First-principles data

At the DFT (r2SCAN) level, ScFeSi2 (space group Pbam) (remark: metallic, and in good metals electrons carry most of the heat) shows a ratio of bulk to shear moduli (K/G) of 1.29, a longitudinal acoustic velocity of 7.43 km/s, a transverse elastic wave velocity v_t of 4.59 km/s, a mean sound speed of 5.06 km/s, a Debye temperature of 622 K and a theoretical minimum κ_L of 1.6 W/mK.